Simulation summary

| formula | space group | method | remark | result |
|---|---|---|---|---|
| monoclinic Ga$_{2}$In$_{2}$AsSb$_{3}$ | Cm | PBEsol | - | volume of the conventional unit cell 479.3 Å³; number of formula units Z 2; volume per atom 29.96 Å³ |
| trigonal Al$_{2}$MoO$_{6}$ | P$\bar{3}$1m | PBEsol | - | volume of the conventional unit cell (Z = 1) 83.79 Å³; volume per atom 9.310 Å³ |
| tetragonal MgAg$_{2}$PbS$_{4}$ | P$\bar{4}$2m | PBEsol | - | volume of the conventional unit cell 191.8 Å³; number of atoms in the cell 8 |
| triclinic Re$_{3}$S$_{3}$I$_{2}$Cl | P$\bar{1}$ | PBE | - | volume of the conventional unit cell (18 atoms) 597.2 Å³ |
| orthorhombic YCr$_{2}$Fe$_{10}$ | Immm | PBE | - | volume of the conventional unit cell 328.1 Å³; number of atoms in the cell 26 |
| MgCd4O5 | P63mc | PBEsol | - | volume of the conventional unit cell 308.1 Å³; number of atoms in the cell 20; volume per atom 15.41 Å³ |
| monoclinic Ba$_{2}$MnSiN$_{5}$ | Cc | r²SCAN | - | volume of the conventional unit cell (36 atoms) 549.4 Å³ |
| orthorhombic Th$_{7}$C$_{5}$ | Immm | r²SCAN | - | volume of the conventional unit cell (24 atoms) 535.2 Å³ |
| YNi6As4 | P-6m2 | r²SCAN | - | volume of the conventional unit cell 150.7 Å³; number of atoms in the cell 11; volume per atom 13.70 Å³ |
| hexagonal ZrReSi | P$\bar{6}$2m | r²SCAN | - | volume of the conventional unit cell (Z = 3) 144.1 Å³ |
| monoclinic ordered In$_{0.75}$Al$_{0.25}$Sb | Pm | optB88-vdW | - | volume of the conventional unit cell (8 atoms) 281.3 Å³ |
| triclinic Cr$_{2}$Am(P$_{2}$O$_{7}$)$_{2}$ | P$\bar{1}$ | r2SCAN+U | - | volume of the conventional unit cell (Z = 1) 266.3 Å³; volume per atom 12.68 Å³ |
| ScCu2TaO6 | R3 | PBEsol | doubtful | volume of the conventional unit cell (hexagonal axes) 324.3 Å³; number of atoms in the cell 30 |
| monoclinic Br$_{2}$ICl | C2/m | PET-MAD-S 1.6+D3(BJ) (machine-learned potential) | - | volume of the conventional unit cell (16 atoms) 519.7 Å³ |
| TaRu3B | Pm-3m | r²SCAN | - | volume of the conventional unit cell (Z = 1) 66.05 Å³ |
| tetragonal Co$_{4}$PdGa$_{2}$Al$_{3}$ | P4/mmm | r²SCAN | - | volume of the conventional unit cell (10 atoms) 121.1 Å³ |
| tetragonal Mg$_{4}$ZnAl | I422 | LDA | - | volume of the conventional unit cell 231.8 Å³; number of atoms in the cell 12 |
| orthorhombic CaMg$_{2}$PdPt | Cmcm | HSE06 | - | volume of the conventional unit cell (Z = 4) 417.0 Å³; volume per atom 20.85 Å³ |
| orthorhombic BaHgSnTe$_{4}$ | Ama2 | r2SCAN+rVV10 | - | volume of the conventional unit cell 1070 Å³; number of atoms in the cell 28 |
| monoclinic ordered Sc$_{0.25}$Ga$_{0.75}$N | Pm | PET-OMat-S (machine-learned potential) | - | volume of the conventional unit cell 99.78 Å³; number of atoms in the cell 8 |
| orthorhombic V$_{2}$Fe$_{3}$Pt$_{3}$ | Pmmm | r²SCAN | - | volume of the conventional unit cell (Z = 1) 109.1 Å³ |
| orthorhombic Dy$_{2}$NiSn$_{6}$ | Cmmm | r²SCAN | - | volume of the conventional unit cell 432.4 Å³; number of atoms in the cell 18; volume per atom 24.02 Å³ |
| orthorhombic Rb$_{2}$GeClBr$_{3}$ | Immm | r²SCAN | - | volume of the conventional unit cell 490.1 Å³; number of formula units Z 2 |
| ScTaO4 | P-4m2 | r²SCAN | - | volume of the conventional unit cell 63.44 Å³; number of atoms in the cell 6; volume per atom 10.57 Å³ |